Simulation summary

Ca2CoNpO6 (space group P21/c) | r2SCAN+U | effective density of valence states at 300 K: 2e+21 per cm³ | distance to the next valence band of its spin: 0.00 eV | distance to the valence top of the other spin: 0.01 eV
Na2MgCrF7 (space group Imma) | r2SCAN+U | effective density of valence states at 300 K: 1.1e+21 per cm³ | distance to the next valence band of its spin: 0.00 eV | distance to the valence top of the other spin: 2.09 eV
C8H7CdFO6 (space group #2) | r2SCAN+rVV10 | effective density of valence states at 300 K: 1.5e+21 per cm³ | distance to the next valence band: 0.16 eV
FeP5O15 (space group P21/m) | r2SCAN+U+rVV10 | effective density of valence states at 300 K: 2e+20 per cm³ | distance to the next valence band of its spin: 0.00 eV | distance to the valence top of the other spin: 0.09 eV
LuCm(PO4)2 (space group I-4m2) | DFT (r2SCAN) | effective density of valence states at 300 K: 6.8e+20 per cm³ | distance to the next valence band of its spin: 0.00 eV | distance to the valence top of the other spin: 0.97 eV
MnP2O7 (space group P-1) | r2SCAN+U | effective density of valence states at 300 K: 2.7e+20 per cm³ | distance to the next valence band of its spin: 0.01 eV | distance to the valence top of the other spin: 0.10 eV
plutonium fluoride (PuF3) (space group #194) | DFT (r2SCAN) | effective density of valence states at 300 K: 3.7e+21 per cm³ | distance to the next valence band of its spin: 0.00 eV
Cs2KVOF5 (space group I4mm) | r2SCAN+U | effective density of valence states at 300 K: 2e+21 per cm³ | distance to the next valence band of its spin: 2.23 eV | distance to the valence top of the other spin: 2.41 eV
C12H20CoN6O8S2 (space group #12) | r2SCAN+rVV10 | effective density of valence states at 300 K: 4.2e+20 per cm³ | distance to the next valence band of its spin: 0.15 eV | distance to the valence top of the other spin: 0.83 eV
CuTi3Sn2(PO4)6 (space group P1) | r2SCAN+U | effective density of valence states at 300 K: 1e+21 per cm³ | distance to the next valence band of its spin: 0.72 eV | distance to the valence top of the other spin: 0.55 eV